Simulation summary

Q: What does r2SCAN+U give for NiGeIrO6 in P-31c?
A: The 11 component of the elastic stiffness tensor in Voigt notation is 351 GPa, the 12 component of the elastic stiffness tensor in Voigt notation is 146 GPa, the 13 component of the elastic stiffness tensor in Voigt notation is 90.6 GPa, the 33 component of the elastic stiffness tensor in Voigt notation is 186 GPa, the 44 component of the elastic stiffness tensor in Voigt notation is 73.5 GPa and the 15 component of the elastic stiffness tensor in Voigt notation is -11.3 GPa.

Task: estimate the r2SCAN+U result for Ag4Ni2F9 in C2/c (remark: elastically unstable).
Answer: 11 component of the elastic stiffness tensor in Voigt notation 100 GPa, 12 component of the elastic stiffness tensor in Voigt notation 75.5 GPa, 13 component of the elastic stiffness tensor in Voigt notation 60.3 GPa, 22 component of the elastic stiffness tensor in Voigt notation 89.3 GPa, 23 component of the elastic stiffness tensor in Voigt notation 51.6 GPa and 33 component of the elastic stiffness tensor in Voigt notation 59.4 GPa

Q: What does r2SCAN meta-GGA give for ScB4 in P4/mbm?
A: The 11 component of the elastic stiffness tensor in Voigt notation is 465 GPa, the 12 component of the elastic stiffness tensor in Voigt notation is 100 GPa, the 13 component of the elastic stiffness tensor in Voigt notation is 18.5 GPa, the 33 component of the elastic stiffness tensor in Voigt notation is 449 GPa, the 44 component of the elastic stiffness tensor in Voigt notation is 53.8 GPa and the 66 component of the elastic stiffness tensor in Voigt notation is 96.2 GPa.

Q: What does r2SCAN meta-GGA give for YSc2Zn in Immm?
A: The 44 component of the elastic stiffness tensor in Voigt notation is 29.9 GPa, the 55 component of the elastic stiffness tensor in Voigt notation is 49.4 GPa and the 66 component of the elastic stiffness tensor in Voigt notation is 46.0 GPa.

Q: What does r2SCAN+rVV10 give for La5InSe8 in I-4?
A: The 16 component of the elastic stiffness tensor in Voigt notation is 6.3 GPa.

Task: estimate the r2SCAN meta-GGA result for KHC4O4Cl2 in P1.
Answer: 44 component of the elastic stiffness tensor in Voigt notation 10.2 GPa, 55 component of the elastic stiffness tensor in Voigt notation 15.1 GPa, 66 component of the elastic stiffness tensor in Voigt notation 9.9 GPa, 14 component of the elastic stiffness tensor in Voigt notation 0.0 GPa, 15 component of the elastic stiffness tensor in Voigt notation -6.8 GPa and 16 component of the elastic stiffness tensor in Voigt notation 2.3 GPa

Q: What does r2SCAN meta-GGA give for Zr2Ru3Sb2 in R3m?
A: The 11 component of the elastic stiffness tensor in Voigt notation is 307 GPa, the 12 component of the elastic stiffness tensor in Voigt notation is 121 GPa, the 13 component of the elastic stiffness tensor in Voigt notation is 120 GPa, the 33 component of the elastic stiffness tensor in Voigt notation is 287 GPa, the 44 component of the elastic stiffness tensor in Voigt notation is 87.9 GPa and the 14 component of the elastic stiffness tensor in Voigt notation is 5.4 GPa.

Task: estimate the r2SCAN meta-GGA result for CaY2Si3O10 in P-1.
Answer: 24 component of the elastic stiffness tensor in Voigt notation -1.0 GPa, 25 component of the elastic stiffness tensor in Voigt notation 12.9 GPa, 26 component of the elastic stiffness tensor in Voigt notation -6.9 GPa, 34 component of the elastic stiffness tensor in Voigt notation 17.3 GPa, 35 component of the elastic stiffness tensor in Voigt notation 1.3 GPa and 36 component of the elastic stiffness tensor in Voigt notation -8.4 GPa